First-principles data

Compound, Space group, Case, Theory, Remark, net magnetization [μB per atom]
RhBaSiH, P4/nmm, -, r2SCAN, -, 0.00
Fe2MgBa3O9, P-3m1, -, AM05, -, 0.00
Mo3Na2Te3O16, C2, -, r2SCAN, -, 0.00
GaTi3O6, P1, -, r2SCAN+U, the magnetic order is undecided, 0.10
Ni5MnSi, P4/mmm, -, r2SCAN, -, 0.66
ScHf2TaCo8, R3m, -, r2SCAN, -, 0.70
Cu2Y, Imma, -, r2SCAN, -, 0.00
In2Co3P4, P21/m, -, r2SCAN+rVV10, the magnetic order is undecided, 0.04
Pt2NiV, Pmmn, -, r2SCAN, -, 0.00
NiSr23Ba8O32, Pmmm, -, r2SCAN, -, 0.00
Ga8Pd2Co3, Cmmm, -, r2SCAN, -, 0.01
Ga2RhFe, Fm-3m, -, PBEsol, -, 0.00
Ga3Ir2V3, P-62m, -, r2SCAN, -, 0.00
Mg2RuH6, Fm-3m, -, r2SCAN+rVV10, -, 0.00
AlGaO3, Pnma, -, r2SCAN, -, 0.00
RuNa5O4, C2/m, -, HSE06, -, 0.30
MoNaK2F6, Fm-3m, -, r2SCAN+U, -, 0.30
K2NiF4-type VSr2O4 (100), -, t_film = 5.7 Å, r2SCAN, -, 0.14
Pt2InS3, P-3m1, -, r2SCAN+rVV10, -, 0.00
RePaBaN4, P4/nmm, -, r2SCAN+rVV10, -, 0.00
ordered ZnSn0.5Ge0.5N2, I-4, -, r2SCAN, -, 0.00
VMo2Se2Te4, P3m1, +2% equibiaxial strain in (0001), r2SCAN+rVV10, -, 0.13
ZrU2K3O9, P3m1, -, r2SCAN+U, -, 0.07
Mo11Co, Immm, -, PBEsol, -, 0.15